DFT results

Q: What does DFT (r2SCAN) give for tetragonal Mg4Pd2Zn (space group P4/mmm, No. 123)?
A: The product of resistivity and electron mean free path along the least favourable axis is 13.3 ×10⁻¹⁶ Ω m².

Q: What does DFT (r2SCAN) give for monoclinic MgPd4Pt2 (space group C2/m, No. 12)?
A: The product of resistivity and electron mean free path along the least favourable axis is 15.9 ×10⁻¹⁶ Ω m².

Q: What does DFT (r2SCAN) give for orthorhombic BaAu3Al2 (space group Cmcm, No. 63)?
A: The product of resistivity and electron mean free path along the least favourable axis is 30.0 ×10⁻¹⁶ Ω m².

Task: estimate the r2SCAN+rVV10 result for Bi11Sb (space group Cm).
Answer: product of resistivity and electron mean free path along the least favourable axis 122 ×10⁻¹⁶ Ω m²

Q: What does DFT (r2SCAN) give for tetragonal Mg2Rh4AlGe (space group P4/mmm, No. 123)?
A: The product of resistivity and electron mean free path along the least favourable axis is 21.5 ×10⁻¹⁶ Ω m².

Task: estimate the DFT (r2SCAN) result for tetragonal Ca2Ni3PtAs4 (space group P-4m2, No. 115).
Answer: product of resistivity and electron mean free path along the least favourable axis 20.7 ×10⁻¹⁶ Ω m²

Task: estimate the DFT (r2SCAN) result for orthorhombic Cu6GaAl (space group Pmm2, No. 25).
Answer: product of resistivity and electron mean free path along the least favourable axis 9.21 ×10⁻¹⁶ Ω m²

Task: estimate the DFT (r2SCAN) result for NbCo2Ni (space group R-3m).
Answer: product of resistivity and electron mean free path along the least favourable axis 25.6 ×10⁻¹⁶ Ω m² and transport spin polarization Pt -30 %

Task: estimate the DFT (r2SCAN) result for tetragonal Ba2Pt4Zn3In (space group P-4m2, No. 115).
Answer: product of resistivity and electron mean free path along the least favourable axis 35.4 ×10⁻¹⁶ Ω m²

Q: What does DFT (r2SCAN) give for Ag2Zn3 (space group I4/mmm)?
A: The product of resistivity and electron mean free path along the least favourable axis is 10.3 ×10⁻¹⁶ Ω m².

Q: What does DFT (r2SCAN) give for orthorhombic ZrCoSi2 (space group Immm, No. 71)?
A: The product of resistivity and electron mean free path along the least favourable axis is 30.6 ×10⁻¹⁶ Ω m².

Task: estimate the DFT (r2SCAN) result for monoclinic CaHf2Zr3N6 (space group C2/m, No. 12).
Answer: product of resistivity and electron mean free path along the least favourable axis 19.0 ×10⁻¹⁶ Ω m²

Q: What does DFT (r2SCAN) give for La4Rh (space group Pm)?
A: The product of resistivity and electron mean free path along the least favourable axis is 38.2 ×10⁻¹⁶ Ω m² and the transport spin polarization Pt is 3 %.

Q: What does r2SCAN+rVV10 give for tetragonal Ba2Ca2Sb2F (space group I4/mmm, No. 139)?
A: The product of resistivity and electron mean free path along the least favourable axis is 82.0 ×10⁻¹⁶ Ω m² and the transport spin polarization Pt is 68 %.

Task: estimate the DFT (r2SCAN) result for ZrFeAs2 (space group P4/nmm).
Answer: product of resistivity and electron mean free path along the least favourable axis 107 ×10⁻¹⁶ Ω m²

Task: estimate the DFT (r2SCAN) result for tetragonal Pd5Cu2Te (space group I4/mmm, No. 139).
Answer: product of resistivity and electron mean free path along the least favourable axis 26.7 ×10⁻¹⁶ Ω m²